Simulation summary

Cu3Au-type Ni3Pt | r2SCAN | Fermi-level density of states 1.29 per eV per atom
barium gold phosphide Ba8Au2P (C2/m) | r2SCAN | Fermi-level density of states 0.69 per eV per atom
La3RuTe (Pnma) | r2SCAN+rVV10 | Fermi-level density of states 0.81 per eV per atom
Ca-La-Ni compound CaLa2Ni (Cmcm) | r2SCAN | Fermi-level density of states 0.80 per eV per atom
Ti-Ni-Ir compound Ti4NiIr3 (I4/mmm) | r2SCAN | Fermi-level density of states 1.05 per eV per atom
Rh-Pt-Zn compound RhPtZn2 (Fm-3m) | r2SCAN | Fermi-level density of states 0.30 per eV per atom
LiRu2(P2O7)2 (P-1) | r2SCAN | Fermi-level density of states 0.17 per eV per atom
Y-Pt-Al compound Y2PtAl (P2_1/m) | r2SCAN | Fermi-level density of states 0.66 per eV per atom
potassium silver cadmium fluoride K3AgCd2F9 (P-3m1) | r2SCAN | Fermi-level density of states 0.18 per eV per atom
lanthanum tin germanide LaSnGe2 (P4/mmm) | r2SCAN | Fermi-level density of states 0.55 per eV per atom
tantalum ruthenium phosphide TaRu2P (Cmcm) | r2SCAN | Fermi-level density of states 0.36 per eV per atom
strontium palladium copper antimonide SrPdCuSb2 (P4/nmm) | r2SCAN | Fermi-level density of states 0.34 per eV per atom
Sc-Au-Zn compound Sc2AuZn (P4/mmm) | r2SCAN | Fermi-level density of states 0.54 per eV per atom
titanium nickel tin antimonide Ti2Ni2SnSb (I-42d) | r2SCAN | Fermi-level density of states 0.59 per eV per atom
Ir-Pd-Al compound IrPd3Al4 (R3) | r2SCAN | Fermi-level density of states 0.39 per eV per atom
Ca-Ag-Zn-In compound CaAgZnIn (F-43m) | r2SCAN | Fermi-level density of states 0.29 per eV per atom
cerium nickel phosphide CeNiP (P6_3/mmc) | r2SCAN | Fermi-level density of states 0.74 per eV per atom
La-Pd-Sn compound LaPd2Sn2 (P2_1/m) | r2SCAN | Fermi-level density of states 0.53 per eV per atom
NbMoCo6 (P-6m2) | r2SCAN | Fermi-level density of states 0.38 per eV per atom
Ca-Au compound CaAu (Cmcm) | r2SCAN | Fermi-level density of states 0.63 per eV per atom
Ce-Sn compound CeSn3 (Pm-3m) | r2SCAN | Fermi-level density of states 0.76 per eV per atom
Sr-Pd-In compound SrPd4In2 (I4/mcm) | r2SCAN | Fermi-level density of states 0.42 per eV per atom
HfNbNiGe2 (C2/m) | r2SCAN | Fermi-level density of states 0.46 per eV per atom
Sc-Co-Ru-In compound Sc4CoRu2In (R-3m) | r2SCAN | Fermi-level density of states 0.50 per eV per atom